Calculations on the (201) facet of cubic AuIrTa6 in Pm-3, no. 200 with r²SCAN yield a vacuum work function of 4.3 eV.
With HSE, we obtain for the (11-20) facet of hexagonal AlAg3 in P-6m2, no. 187 (8.7 Å thick film) (remark: doubtful) a vacuum work function of 4.2 eV.
With r²SCAN+D3(BJ)-ATM, we obtain for the (100) facet of tetragonal MoNb5Ti2 in I4/mmm, no. 139 (11.4 Å thick film) a vacuum work function of 4.6 eV.
With r²SCAN, we obtain for the (10-17) facet of rhombohedral W2TiB6 in R-3m, no. 166 a vacuum work function of 4.8 eV.
Calculations on the (110) facet of cubic Mg23La6Sb in Fm-3m, no. 225 (outermost layer 2 Mg, subsurface 2 La) with r²SCAN yield a vacuum work function of 3.4 eV.
With r²SCAN, we obtain for the (100) facet of monoclinic Zr4ScN in C2/c, no. 15 a vacuum work function of 3.5 eV.
Calculations on the (110) facet of tetragonal CuNi2Ru2 in I4/mmm, no. 139 (5.5 Å thick film) with GGA-PBEsol yield a vacuum work function of 5.0 eV.
With GGA-PBEsol, we obtain for the (10-10) surface of FeCo4Pt in P6/mmm (3.5 Å film) a vacuum work function of 4.4 eV.
Calculations on the (0001) surface of Ba3Ga2Al3 in P63/mmc (ending in half a plane of Ba over Ga) with r²SCAN yield a vacuum work function of 2.3 eV.
With HSEsol, we obtain for the (10-11) facet of rhombohedral In6Cu7 in R-3m, no. 166 (4.4 Å thick film) a vacuum work function of 4.3 eV.
Calculations on the (001) facet of orthorhombic Ga2ZrHf3 in Fmm2, no. 42 (outermost layer Hf, subsurface 2 Ga) with r²SCAN yield a vacuum work function of 3.5 eV.
Calculations on the (021) facet of orthorhombic Be2RuNi2Tm in Cmmm, no. 65 (without spin polarization) with r²SCAN yield a vacuum work function of 4.1 eV.
With r²SCAN, we obtain for the (10-11) facet of rhombohedral Ta3O in R-3c, no. 167 a vacuum work function of 3.8 eV.
With r²SCAN, we obtain for the (010) facet of orthorhombic Nb2AsP in Imm2, no. 44 (5.1 Å thick film) a vacuum work function of 4.6 eV.
With r²SCAN, we obtain for the (001) surface of TiNb2Se in P4/nmm a vacuum work function of 4.3 eV.
With r²SCAN, we obtain for the (100) facet of orthorhombic AlHf2Ge3 in Amm2, no. 38 (outermost layer HfAlGe, subsurface HfGe2) a vacuum work function of 4.3 eV.
Calculations on the (10-10) facet of rhombohedral FeMn4V5 in R-3m, no. 166 with r²SCAN yield a vacuum work function of 3.9 eV.
With r²SCAN, we obtain for the (10-11) surface of Ce3BeCrS7 in P63 (ending in S over half a plane of S and Cr) a vacuum work function of 5.2 eV.
With r²SCAN, we obtain for the (100) facet of orthorhombic V3C in Pnma, no. 62 (8.2 Å thick film) a vacuum work function of 3.7 eV.
Calculations on the (100) facet of monoclinic Ta2Hf2C3 in C2/m, no. 12 (outermost layer C, subsurface HfTa) with r²SCAN yield a vacuum work function of 5.3 eV.
With r²SCAN, we obtain for the (104) facet of tetragonal Ga4Co3Fe in P4/mmm, no. 123 a vacuum work function of 4.6 eV.
Calculations on the (001) facet of orthorhombic OsSm3 in Pnma, no. 62 (outermost layer 2 Sm, subsurface Sm) with r²SCAN yield a vacuum work function of 2.7 eV.
With r²SCAN, we obtain for the (100) facet of tetragonal Pd5Sc4Ca in P4/mmm, no. 123 (outermost layer CaSc4, subsurface 5 Pd) a vacuum work function of 3.4 eV.
Calculations on the (010) facet of cementite-type Cr3C (outermost layer Cr, subsurface CrC) with r²SCAN yield a vacuum work function of 4.2 eV.